SrRuO₃ (#74) was studied in PBE, where its magnetic moment equals 1.88 μB per formula unit.

Co₆Ge₅Al (#65) was studied in r2SCAN+rVV10 (remark: another spin order may be lower), where its magnetic moment per formula unit equals 5.15 μB.

BaAu2S2 (I41/amd) was studied in r2SCAN+rVV10, where its net magnetic moment equals 0.00 μB per formula unit.

Within PBE, perovskite YTiO₃ is found to have a magnetic moment of 1.0 μB per formula unit.

Ra₂BaI₃F₃ (#59) was studied in r2SCAN, where its total spin moment equals 0.00 μB per formula unit.

Within r2SCAN, HfV₄Se₁₀ (#164) (remark: another spin order may be lower) is found to have a total magnetic moment per formula unit of 4.29 μB.

ScMoN2 (R-3) was studied in r2SCAN, where its total magnetic moment per formula unit equals 0.00 Bohr magnetons.

SrMo2O6 (P21/c) was studied in r2SCAN, where its net magnetic moment equals 0.00 μB/formula unit.